First-principles data

When orthorhombic calcium zirconium nitride (CaZr2N3) (space group Immm) is calculated with r2SCAN, the DOS(E_F) is 0.47 per eV per atom.

When tetragonal Ba5AgZn4 intermetallic (space group P4/mmm) is calculated with r2SCAN, the cell parameter a is 4.087 angstrom, the lattice constant c is 20.35 angstrom, the calculated density is 5.157 g cm⁻³, the average nearest-neighbor distance ⟨d_NN⟩ is 3.530 angstrom and the minimum interatomic distance is 3.524 angstrom.

We ran r2SCAN + SOC on electrons in BaAgBiSe3 (space group P21/m) (remark: The undoped crystal's own electrons and holes change the coefficient by 10 μV/K or more up to 10¹⁸ per cm³ at 600 K and up to 10¹⁹ at 900 K, and the second set's often at heavier doping and lower temperature too. Those values hang on the gap, and on giving electrons and holes the same relaxation time. r2SCAN usually makes a gap too narrow. HSE06 gives these bands a gap of 1.00 eV) and found that its absolute Seebeck coefficient S(T = 900 K) at doping level N = 1e+18 cm⁻³ is -276 μV K⁻¹, its absolute Seebeck coefficient S(T = 900 K) at doping level N = 1e+19 cm⁻³ is -334 μV K⁻¹, its absolute Seebeck coefficient S(T = 900 K) at doping level N = 1e+20 cm⁻³ is -174 μV K⁻¹ and its absolute Seebeck coefficient S(T = 900 K) at doping level N = 1e+21 cm⁻³ is -33 μV K⁻¹.

We ran LDA on hexagonal molybdenum dinitride (MoN2) (space group P-6m2) (at a pressure of 4 GPa) and found that its theoretical min. direct gap is 1.301 eV.

We ran r2SCAN on hexagonal Hf4AlC2S (space group P-6m2) and found that its ħω_max is 78 meV.

When rhombohedral thorium protactinium oxide (ThPa3O8) (space group R-3m) is calculated with r2SCAN, the magnetic moment at the Th site is 0.03 μB.

We ran r2SCAN on the (0001) surface of La2CoSi3 (space group P6/mmm) (ending in CoSi3 over 2 La and, on the other side, ending in 2 La over CoSi3) and found that its average surface energy of the two slab faces is 1.53 J m⁻² and its mean tensile surface stress τ (in-plane average) is 0.5 N/m.

We ran r2SCAN+rVV10 with HSE06 band edges on the Fm-3m cesium fluoride (100)/F-43m TmNiSb(110) interface, lattice match 3 (remark: 4f levels left out) and found that its band offset VBM(CsF) − VBM(TmNiSb) is -6.42 eV and its band offset CBM(CsF) − CBM(TmNiSb) is 0.541 eV.

We ran r2SCAN+rVV10 shifted to the HSE06 gap on monoclinic thallium yttrium scandium telluride (Tl3Y2ScTe6) (space group C2/m) and found that its long-wavelength refractive index is 3.03, its high-frequency dielectric constant ε_∞ is 9.19, its refractive index at 589 nm is 3.57, its Δn (long-wavelength limit) is 0.096, its birefringence at a wavelength of 589 nm is 0.080 and its direct optical absorption onset E_onset at 1 μm⁻¹ is 2.04 eV.

We ran PET-MAD-S 1.6+D3(BJ) (machine-learned potential) on monoclinic dicesium zinc tetraiodide (Cs2ZnI4) (space group P21/m) and found that its shear modulus (VRH average) is 5.42 GPa, its E_VRH is 13.79 GPa, its Voigt-Reuss-Hill Poisson ratio ν_VRH is 0.273, its longitudinal acoustic velocity (polycrystalline average) is 1.983 km s⁻¹, its S-wave velocity of the polycrystalline material is 1.109 km s⁻¹ and its Debye temperature Θ_D from the average sound velocity is 103.2 K.

When orthorhombic calcium zinc palladium oxide (Ca7Zn8PdO16) (space group Pmn21) is calculated with r2SCANh, the magnetic moment per atom is 0.00 μ_B/atom.

We ran vdW-DF3-opt1 on tetragonal sodium beryllium phosphide (NaBeP) (space group P4/nmm) and found that its average volume per atom is 15.5 A^3/atom.